Simulation summary

We ran HSE on FrMn2F6 (space group Fd-3m) and found that its calculated gap of one spin is 8.86 eV. We ran HSE on EuV2PoO8 (space group I-4m2, tetragonal) (remark: HSE06 closes the semilocal gap, though in our runs on magnetic salts it nearly always widened so narrow a gap, so its electrons may have settled in another state) and found that its calculated gap of one spin is 4.96 eV. We ran HSE on NaMgZn2F8 (space group C2/m) and found that its calculated gap of one spin is 8.29 eV. When Cr2AlSi3 (space group P4mm, tetragonal) is calculated with HSE, the calculated gap of one spin is 1.47 eV. We ran HSE on SrCo4As12 (space group Im-3) and found that its calculated gap of one spin is 0.84 eV. We ran HSE on EuVO3Cl (space group P21/c) and found that its calculated gap of one spin is 4.87 eV. We ran HSE on Zr2(PO4)3 (space group R-3c) and found that its calculated gap of one spin is 6.62 eV. When Ra2EuMoO6 (space group Fm-3m, cubic) is calculated with HSE, the calculated gap of one spin is 3.79 eV.